Computed values

| compound | space group | method | remark | result |
|---|---|---|---|---|
| MgZnW$_{2}$O$_{6}$ | R3, no. 146 | BLYP | - | unit cell volume (hexagonal axes, 30 atoms) 341.2 Å³ |
| BaCu$_{2}$O$_{2}$ | I4$_{1}$/amd, no. 141 | SevenNet-l3i5 (machine-learned potential) | - | unit cell volume 340.6 Å³; number of atoms in the cell 20; volume per atom 17.03 Å³ |
| CaIr$_{3}$ | Pc, no. 7 | DFT (r2SCAN) | - | unit cell volume 841.0 Å³; number of formula units Z 12 |
| GdSn | Pm$\bar{3}$m, no. 221 | DFT (PBEsol) | - | unit cell volume (Z = 1) 53.13 Å³; volume per atom 26.57 Å³ |
| Sr$_{4}$GeTeI$_{2}$ | P2/m, no. 10 | PBEsol+D3(BJ) | - | unit cell volume 279.3 Å³; number of formula units Z 1 |
| Y$_{5}$Ir$_{2}$ | C2/c, no. 15 | DFT (PBEsol) | - | unit cell volume (28 atoms) 711.6 Å³; volume per atom 25.41 Å³ |
| Zn3S2Se | R3m | DFT (r2SCAN) | - | unit cell volume (hexagonal axes, Z = 3) 370.9 Å³; volume per atom 20.61 Å³ |
| CuPt | P4/mmm, no. 123 | EAM (force field) | - | unit cell volume 25.58 Å³; number of atoms in the cell 2 |
| KPS$_{2}$ | P$\bar{3}$m1, no. 164 | DFT (PBEsol) | - | unit cell volume 82.94 Å³; number of formula units Z 1; volume per atom 20.74 Å³ |
| ErZnAsO | P4/nmm, no. 129 | hybrid DFT (HSE06) | - | unit cell volume 135.5 Å³; number of atoms in the cell 8 |
| Ag$_{5}$W$_{3}$ | Im$\bar{3}$m, no. 229 | EAM (force field) | - | unit cell volume 267.1 Å³; number of formula units Z 2; volume per atom 16.70 Å³ |
| Rb$_{2}$LiLuF$_{6}$ | Fm$\bar{3}$m, no. 225 | PET-MAD-S 1.6 (machine-learned potential) | - | unit cell volume 601.3 Å³; number of formula units Z 4 |
| cubic perovskite LaCuO$_{3}$ | - | DFT-LDA | - | unit cell volume 54.22 Å³; number of atoms in the cell 5 |
| CePtN | R$\bar{3}$m, no. 166 | DFT (r2SCAN) | - | unit cell volume (hexagonal axes) 335.7 Å³; number of atoms in the cell 18 |
| Al$_{10}$As$_{3}$P$_{5}$Sb$_{2}$ | Pm, no. 6 | DFT (PBEsol) | - | unit cell volume 360.9 Å³; number of formula units Z 1 |
| KNa$_{2}$Ni$_{2}$N$_{2}$ | P4/mbm, no. 127 | r²SCAN+rVV10 | - | unit cell volume 238.1 Å³; number of atoms in the cell 14 |
| MgCdZnSe$_{3}$ | R3m, no. 160 | DFT (PBEsol) | - | unit cell volume (hexagonal axes) 459.0 Å³; number of atoms in the cell 18 |
| Cs2Rb2AuBr3 | Cmmm | DFT (r2SCAN) | - | unit cell volume 726.9 Å³; number of atoms in the cell 16 |
| La3In2Ga | P-3m1 | DFT (r2SCAN) | - | unit cell volume 177.6 Å³; number of formula units Z 1 |
| FeMnCdPb | P4mm, no. 99 | MACE-MPA-0 (machine-learned potential) | doubtful: it relaxed to a cell whose proportions differ from the given one's by over 8% | unit cell volume 74.43 Å³; number of formula units Z 1 |
| ScC$_{2}$O$_{3}$ | C2/m, no. 12 | r²SCAN+rVV10 | - | unit cell volume 281.5 Å³; number of formula units Z 4 |
| MoSeTe | P-6m2 | optB88-vdW | - | unit cell volume 145.5 Å³; number of atoms in the cell 6; volume per atom 24.25 Å³ |
| YCo | Pm$\bar{3}$m, no. 221 | DFT (r2SCAN) | - | unit cell volume 38.98 Å³; number of formula units Z 1 |
| BeP$_{2}$O$_{4}$F$_{4}$ | P4$_{1}$2$_{1}$2, no. 92 | r²SCAN+rVV10 | - | unit cell volume 557.5 Å³; number of formula units Z 4; volume per atom 12.67 Å³ |
| Cu2Co3O5 | P3m1 | r²SCAN+U | - | unit cell volume (10 atoms) 102.3 Å³ |
| Na$_{4}$BaCS | P$\bar{6}$m2, no. 187 | DFT (PBEsol) | - | unit cell volume 175.3 Å³; number of atoms in the cell 7; volume per atom 25.04 Å³ |
| Bi$_{3}$AuSe$_{2}$ | P$\bar{3}$m1, no. 164 | DFT (r2SCAN) | - | unit cell volume (12 atoms) 342.7 Å³ |
| MgZn$_{3}$S$_{4}$ | P$\bar{4}$m2, no. 115 | DFT (r2SCAN) | - | unit cell volume 162.5 Å³; number of formula units Z 1; volume per atom 20.31 Å³ |
| LiCaC$_{2}$N | C2/m, no. 12 | DFT (r2SCAN) | - | unit cell volume (Z = 4) 273.8 Å³ |
| KBaHgSb | P4$_{2}$/mmc, no. 131 | MACE-MPA-0+D3(BJ) (machine-learned potential) | - | unit cell volume 277.3 Å³; number of formula units Z 2 |
| BaYFe$_{2}$O$_{5}$ | P4/mmm, no. 123 | PET-OMat-S (machine-learned potential) | not the ground state | unit cell volume 120.1 Å³; number of atoms in the cell 9 |
| KTlC4 | P-3m1 | r²SCAN+rVV10 | - | unit cell volume (Z = 2) 221.6 Å³ |